DFT results

hafnium ruthenium germanide HfRuGe (No. 62) / r2SCAN meta-GGA / unit cell volume (Z = 4): 197.1 Å³
titanium niobium silicide TiNb$_4$Si$_3$ (No. 140) / DFT (PBE) / unit cell volume (Z = 4): 507.5 Å³
BiSBr (P-1) / rVV10 / volume of the conventional unit cell (6 atoms): 172.5 Å³
FePtAgNi5 (P4/mmm) / HSE06 hybrid DFT / volume of the conventional unit cell (Z = 1): 103.1 Å³
CaIn$_2$O$_4$ (calcium indate) (No. 227) / r2SCAN meta-GGA / unit-cell volume (Z = 8): 799.2 Å³
Mg$_6$STe$_3$Se$_2$ (No. 12) / DFT (PBEsol) / conventional cell volume (24 atoms): 541.0 Å³
HfZrO$_4$ (HZO) (No. 115) / BLYP / unit cell volume (6 atoms): 71.60 Å³ / volume per atom: 11.93 Å³
Sr-Cd-Sn compound SrCd$_2$Sn$_2$ (No. 11) / r2SCAN meta-GGA / volume of the conventional unit cell (10 atoms): 282.6 Å³ / volume per atom: 28.26 Å³
barium rhodium silicide BaRh$_2$Si$_2$ (No. 14) / DFT (PBEsol) / unit cell volume: 400.1 Å³ / number of atoms in the cell: 20 / volume per atom: 20.00 Å³
In$_4$AsSb$_3$ (No. 38) / DFT (PBE) / volume of the conventional unit cell: 556.5 Å³ / number of atoms in the cell: 16 / volume per atom: 34.78 Å³
HfNb2Si2C5 (P3m1) / r2SCAN+D3(BJ)-ATM / volume of the unit cell (Z = 1): 128.7 Å³
Cs$_3$AlF$_6$ (tricesium hexafluoroaluminate) (No. 87) / DFT (PBEsol) / unit-cell volume: 391.1 Å³ / number of atoms in the cell: 20